First-principles data

ZrSSe (R-3m), on the lattice of PtSSe | r2SCAN+D3(BJ) | electronic density of states near the Fermi level (within about 0.2 eV): 0.075 states/eV per atom
SrZnSi2N4 (I-4) | DFT-HSE06 | computed Eg: 3.07 eV
Bi3Se4 (R-3m), dilute limit of Mn doping | r2SCAN+rVV10 (remark: it replaces Bi; with a chemical potential of 0.0 eV for the replaced atom) | heat of solution ΔH_sol from the pure element: -1.24 eV
Hf6RhAs2 (P-62m) | DFT-r2SCAN (remark: metallic, and in good metals electrons carry most of the heat) | B/G: 1.78 | longitudinal sound velocity vL: 4.48 km/s | shear wave velocity: 2.54 km/s | mean sound speed: 2.82 km/s | Debye temperature: 313 K | minimum lattice thermal conductivity κ_min: 0.74 W m⁻¹ K⁻¹
Zn2Ga8Sn (Cmmm) | DFT-r2SCAN | R at λ = 450 nm: 75 % | R at λ = 550 nm: 77 % | R at λ = 633 nm: 78 % | R at λ = 650 nm: 78 %
CaSnGe (P3m1) | DFT-r2SCAN | real part of the dielectric function at 633 nm: 23 | absorptive part ε2 of the complex permittivity for 633 nm light: 13
MgIrAgIn (F-43m) | DFT (LDA) | volume per atom: 16.4 Å³/atom
Sr2MgN2 (101) surface (Ibam), Sr-terminated, with N beneath, from the bulk band edges | DFT-HSE06 | conduction band minimum below the vacuum level: 0.59 eV
CsLiSnCl6 (P312) | DFT-PBEsol | static relative permittivity: 6.2
YNbO4 (yttrium niobate) (F-43m) | r2SCAN+D3(BJ)-ATM | lowest optical-branch frequency at the BZ center (negative for an imaginary mode): 38.17 cm⁻¹ | mean electronic dielectric constant ε∞: 2.226 | isotropically averaged refractive index n(λ → ∞): 1.492 | ne − no: 0.000
PtCuSb4 (P21/c) | DFT-r2SCAN | R at λ = 450 nm: 62 % | R at λ = 550 nm: 59 % | R at λ = 633 nm: 61 % | R at λ = 650 nm: 61 %
rhodium sesquioxide(II), (100) surface, O-terminated, with Rh beneath, from the bulk band edges | DFT-HSE06 | conduction band minimum below the vacuum level: 3.24 eV
RuSi2 (Cmce) | GW (G0W0 from r2SCAN) | computed Eg^dir: 1.01 eV | VBM quasiparticle weight Z: 0.79 | quasiparticle weight at the conduction band minimum: 0.78 | computed SOC-corrected minimum direct gap: 1.01 eV
As2S5 (arsenic(V) sulfide) (Fdd2), (100) surface, AsS-terminated, with S beneath | r2SCAN+rVV10 | vertical relaxation of surface sulfur (negative towards the centre of the slab): -0.29 Å | vertical relaxation of surface arsenic (negative towards the centre of the slab): -0.32 Å
RbNdSe2 (R-3m), mobile holes (h⁺) | DFT-HSE06 | maximum S²σ/τ at 300 K: 10 ×10¹⁰ W/(m K² s) | maximum S²σ/τ at 600 K: 23 ×10¹⁰ W/(m K² s) | maximum S²σ/τ at 900 K: 43 ×10¹⁰ W/(m K² s)
Bi3ScS6 (14-50) surface (R-3), terminated by 3 S, with Bi2S beneath | r2SCAN+rVV10 | computed surface bandgap Eg: 1.71 eV
Mg3Ir2Ag (P4/mmm) | DFT-r2SCAN | formation energy per atom: -0.31 eV per atom
MgNi3B (Pm-3m) | DFT-r2SCAN | volume per atom: 11.2 Å³/atom
FrHS2O7 (P-1) | DFT-r2SCAN | number of electrons in occupied 1s states per H atom: 0.4 | hydrogen 1s band centre (filled states only, valence band top at zero): -8.74 eV | number of electrons in occupied 3p states per S atom: 1.4 | sulfur 3p band centre (filled states only, valence band top at zero): -6.37 eV | number of electrons in occupied 2p states per O atom: 4.8 | oxygen 2p band centre (filled states only, valence band top at zero): -2.91 eV
Sn2P2Se6 (tin selenohypodiphosphate) (Pc) | r2SCAN+rVV10 | average Bader charge of Sn: 0.99 e | average Bader charge of P: 0.41 e | average Bader charge of Se: -0.47 e
HfZr6Bi2 (P-62m) | DFT-r2SCAN | average Bader charge of Hf: -1.53 e | average Bader charge of Zr: 0.82 e | average Bader charge of Bi: -1.71 e
Sr2GeSe4 (Ama2), Al on Ge's site | r2SCAN+rVV10 with HSE06 band edges | PL FWHM (300 K, electron capture, initial charge 0): 0.47 eV
F-43m YPtSb(110) on R-3m NaYS2(10-14) | r2SCAN+rVV10 | W_sep: 0.900 J/m2 | closest atomic contact across the interface: 2.56 Å | dipole potential step across the interface: 0.659 eV
V3W3Al2 (R32) | DFT-r2SCAN | density of electronic states at εF: 0.81 per eV per atom